Calculated properties

* TaW2N3 [#187]: SevenNet-0 (machine-learned potential) cell volume 63.33 Å³, number of formula units Z 1
* TaZr3C4 [#221]: PBEsol unit cell volume 97.64 Å³, number of formula units Z 1, volume per atom 12.20 Å³
* Li2BaI4 [I-42d]: r2SCAN+rVV10 cell volume (Z = 4) 1050 Å³, volume per atom 37.50 Å³
* X1 phase yttrium monosilicate: HSE06 cell volume V 399.0 Å³, number of formula units Z 4
* Sc2AuGa3 [P3m1]: HISS conventional cell volume 109.2 Å³, number of formula units Z 1
* Ga3NaK2Te6 [#12]: PET-MAD-S 1.6 (machine-learned potential) cell volume (Z = 2) 721.0 Å³
* LaIrCu [Imma]: r2SCAN+rVV10 unit cell volume (12 atoms) 217.0 Å³, volume per atom 18.08 Å³
* NaCs2SbO4 [#82]: PBEsol unit cell volume (16 atoms) 342.6 Å³
* CdLiRbTe2 [#119]: PBEsol volume of the conventional unit cell 311.7 Å³, number of atoms in the cell 10
* beta-antimony(III,V) oxide [#15]: SevenNet-l3i5 (machine-learned potential) conventional cell volume (24 atoms) 327.9 Å³
* PbCu2SiS4 [P3221]: r2SCAN cell volume 480.5 Å³, number of atoms in the cell 24
* ZrOSe [P213]: r2SCAN unit-cell volume 199.8 Å³, number of atoms in the cell 12, volume per atom 16.65 Å³
* Li3LaBa2O7 [#47]: PBEsol cell volume (13 atoms) 176.1 Å³
* SnInBr3 [#63]: r2SCAN+rVV10 unit cell volume (Z = 4) 653.4 Å³
* Fe4HfY [#216]: PET-OMat-S (machine-learned potential) unit cell volume 356.3 Å³, number of atoms in the cell 24, volume per atom 14.85 Å³
* In5ZnCa [#123]: r2SCAN unit cell volume 174.8 Å³, number of formula units Z 1